Simulation summary

[DFT-r2SCAN] intermetallic La5PdGa2 (space group No. 55): energy above the convex hull = 44 meV/atom, crystal binding energy relative to isolated atoms = 4.22 eV per atom, Fermi-level density of states = 1.02 per eV per atom, unrenormalized Sommerfeld coefficient γ_0 = 19.20 mJ/(mol K²), volumetric mass density = 6.52 g/cc
[r²SCAN+rVV10] SnTe3 (tin telluride) (space group No. 63): energy above the convex hull = 66 meV/atom, crystal binding energy relative to isolated atoms = 2.83 eV per atom, Fermi-level density of states = 0.59 per eV per atom, unrenormalized Sommerfeld coefficient γ_0 = 5.56 mJ/(mol K²), volumetric mass density = 6.52 g/cc, formation energy with SOC = -0.080 eV per atom
[DFT-r2SCAN] intermetallic BaAuIn2Sn (space group No. 44): energy above the convex hull = 30 meV/atom, crystal binding energy relative to isolated atoms = 3.30 eV per atom, Fermi-level density of states = 0.41 per eV per atom, unrenormalized Sommerfeld coefficient γ_0 = 4.80 mJ/(mol K²), volumetric mass density = 8.07 g/cc, formation energy with SOC = -0.609 eV per atom
[DFT-r2SCAN] La2Ir3Si5 (lanthanum iridium silicide) (space group No. 72): energy above the convex hull = 0.0 meV/atom, crystal binding energy relative to isolated atoms = 6.28 eV per atom, Fermi-level density of states = 0.36 per eV per atom, unrenormalized Sommerfeld coefficient γ_0 = 8.4 mJ/(mol K²), volumetric mass density = 9.39 g/cc, formation energy with SOC = -1.011 eV per atom